Computed values

We ran HSE06 on a learned potential's paths on Sc vacancy migration in orthorhombic perovskite ScAlO3 (ion charge: 3, path: the easiest) and found that its migration barrier is 3.37 eV.

When interstitial W diffusion in ZrSiO4 [I41/amd] (zircon-type, doubly positive, unpaired electrons: 2) is calculated with HSE06 (remark: If the spin changes on the way, to 0 unpaired electrons, the barrier in r2SCAN could be as low as 0.99 eV; If the spin changes on the way, to 0 unpaired electrons, the barrier in HSE06 could be as low as 1.05 eV), the migration barrier (along [0 0 1]) is 1.17 eV.

We ran r²SCAN on a learned potential's paths on interstitial Pt diffusion in ZrPtSi [Pnma] (path: the easiest) and found that its migration barrier is 1.55 eV.

We ran r²SCAN+rVV10 on a learned potential's paths on Br vacancy migration in SnBr2 [Pnma] (ion charge: -1, path: the easiest) and found that its migration barrier is 0.32 eV.